Simulation summary

Q: What does r²SCAN, from the elastic constants give for hexagonal Au7 Ga3 In1 O14 Rh3 in P6₃, no. 173?
A: The polycrystalline longitudinal sound velocity is 4.83 km/s, the polycrystalline shear wave velocity vs is 2.24 km/s and the elastic Debye temperature is 315 K.